Computed values

Within r²SCAN+rVV10, Sc2SeSBr2 (Pmm2, #25) is found to have a hole DOS effective mass of 1.1 m₀, a NV (300 K) of 2.8e+19 per cm³ and a splitting of the top two valence bands of 0.11 eV.